crystal, symmetry, theory, result
SrMg5Si2, Immm, r2SCAN meta-GGA, convex hull distance ΔE_hull 37 meV atom⁻¹; cohesive energy per atom 2.68 eV atom⁻¹; DOS at the Fermi level 0.27 per eV per atom; γ_band 5.04 mJ/(mol K²); ρ 2.39 g/cm³
Ag8Au2Zn, C2/m, r2SCAN meta-GGA, convex hull distance ΔE_hull 31 meV atom⁻¹; cohesive energy per atom 2.88 eV atom⁻¹; DOS at the Fermi level 0.25 per eV per atom; γ_band 6.4 mJ/(mol K²); ρ 11.72 g/cm³; formation energy with SOC -0.037 eV atom⁻¹